First-principles data

DFT-r2SCAN run on Gd₄TiO₄Se₄ (C2/m) (remark: the magnetic order is undecided) finished: magnetic moment = 0.00 μB per atom